DFT results

cubic ZrOS, native O interstitial, in the growth that favours it most; r²SCAN with HSE06 band edges; formation energy (E_F = E_g/2): 2.76 eV
ScCuSe2 [P3m1, trigonal]; rev-vdW-DF2; wavenumber of the lowest-lying optical phonon at the Brillouin zone centre (negative if imaginary): 56.86 1/cm
VNb2B6 [P6/mmm, hexagonal]; G0W0@r²SCAN; inelastic lifetime τ of 2 eV electrons in the G0W0 approximation: 5.1 fs; inelastic mean free path (IMFP) of 2 eV electrons from G₀W₀: 2.5 nm; inelastic mean free path (IMFP) of 5 eV electrons from G₀W₀: 1.1 nm; G0W0 hole lifetime at 2 eV: 8.9 fs; hot-hole inelastic mean free path λ_h at 2 eV from one-shot GW: 6.1 nm
AlY2LaN [P4/mmm, tetragonal]; r2SCAN meta-GGA; C11: 165 GPa; C12: 52.9 GPa; C13: 35.7 GPa; C33: 173 GPa; C44: 48.8 GPa; C66: 73.3 GPa
KInO2 [R-3m]; r²SCANh, of the electrons alone, at long wavelengths; double refraction: 0.155; refraction index: 1.860
ZrCu2Se3 [C2/m, monoclinic]; r²SCAN+SOC (remark: The undoped crystal's own electrons and holes change the coefficient by 10 μV/K or more up to 10¹⁸ per cm³ at 600 K and up to 10¹⁹ at 900 K, and the second set's often at heavier doping and lower temperature too. Those values, of which some even have their sign reversed, hang on the gap, and on giving electrons and holes the same relaxation time. r2SCAN usually makes a gap too narrow); electrical conductivity per relaxation time σ/τ of the undoped material in its most conductive direction at 300 K: 0.00015 ×10¹⁸ per Ω m s; electrical conductivity per relaxation time σ/τ of the undoped material in its most conductive direction at 600 K: 0.071 ×10¹⁸ per Ω m s; electrical conductivity per relaxation time σ/τ of the undoped material in its most conductive direction at 900 K: 0.76 ×10¹⁸ per Ω m s; σ_2/τ (undoped, 300 K): 4.2e-05 ×10¹⁸ per Ω m s; σ_2/τ (undoped, 600 K): 0.021 ×10¹⁸ per Ω m s; σ_2/τ (undoped, 900 K): 0.21 ×10¹⁸ per Ω m s
Mg2CdZnO4 [I-42m], +0.8% biaxial strain in the (001) plane; r2SCAN meta-GGA (remark: without LO-TO splitting); highest phonon wavenumber at q = 0 (without LO–TO splitting): 527 1/cm
K3PmTb2Se6 [C2/m]; r²SCAN+rVV10; heat of formation: -2.05 eV per atom
InCuPdRh [F-43m, cubic], neutral In vacancy defect, 32-atom cell; HSE06 hybrid DFT; density of states N(E) averaged over approximately E_F ± 0.4 eV: 0.399 states/eV per atom
Sr2CuInO3S [P4/nmm]; r²SCAN+SOC (remark: The undoped crystal's own electrons and holes change the coefficient by 10 μV/K or more up to 10¹⁸ per cm³ at 900 K, and the second set's often at heavier doping and lower temperature too. Those values hang on the gap, and on giving electrons and holes the same relaxation time. r2SCAN usually makes a gap too narrow. HSE06 gives these bands a gap of 2.00 eV); intrinsic Seebeck coefficient along the a axis at 600 K: -628 μV/K; intrinsic Seebeck coefficient along the a axis at 900 K: -436 μV/K; Seebeck coefficient S_c of the undoped material at 600 K: -1039 μV/K; Seebeck coefficient S_c of the undoped material at 900 K: -701 μV/K
CdFrI3 [Pm-3m, cubic]; DFT (PBEsol); density of states N(E) averaged over approximately E_F ± 0.4 eV: 0.576 states/eV per atom; Voigt–Reuss–Hill shear modulus: 10.65 GPa; VRH-averaged elastic modulus E: 27.69 GPa; elastic constant C11: 41.44 GPa; elastic constant C12: 13.99 GPa; elastic constant C44: 8.98 GPa
IrTi2Ge2 [C2/m, monoclinic]; optB88-vdW; density of states N(E) averaged over approximately E_F ± 0.4 eV: 0.649 states/eV per atom